DFT results

- Ag3TaS4 [P-43m]: r2SCAN+rVV10 unit cell volume 217.7 Å³, number of formula units Z 1
- Au3Ag2In2 [C2/m]: PET-MAD-S 1.6 (machine-learned potential) unit cell volume (Z = 2) 263.0 Å³
- Ti2Fe3Sb2 [No. 160]: r2SCAN+rVV10 unit cell volume (hexagonal axes, 21 atoms) 307.4 Å³, volume per atom 14.64 Å³
- body-centered cubic Mo: PBE unit cell volume 31.63 Å³, number of atoms in the cell 2